Simulation summary

With DFT (r2SCAN), we obtain for glassy Fe$_{64}$Ge$_{11}$B$_{25}$ (remark: a learned potential made the glass; this method failed its lab check) a κ$_{ph}$ at 300 K of 0.78 W/m-K.
Calculations on NaRhTe2 (P-3m1) with r2SCAN+rVV10 yield a crystal density of 6.40 g/cc, a ΔE vs. competing phases of 10 meV atom⁻¹ and a cohesive energy per atom of 3.68 eV/atom.
Calculations on KSnF5 (C2/c) with DFT (r2SCAN) yield a mean Bader basin volume V$_{Bader}$ of K of 20.1 Å^3, a mean Bader basin volume V$_{Bader}$ of Sn of 9.4 Å^3 and a mean Bader basin volume V$_{Bader}$ of F of 17.5 Å^3.
With r2SCAN+rVV10, we obtain for SrCaSn$_{2}$Te$_{4}$ (P2/m) (at 300 K) a κ$_{ph}$ of 1.5 W/m-K, a k$_{L}$ (no isotope scattering) of 1.5 W/m-K, a lattice thermal conductivity at a crystallite size of 100 nm of 1.2 W/m-K, a phonon thermal diffusivity of 1.2 mm²/s, a volumetric specific heat at constant volume of 1.21 MJ/(m³ K) and a heat-capacity-weighted phonon–phonon linewidth in per cent of frequency of 5.0.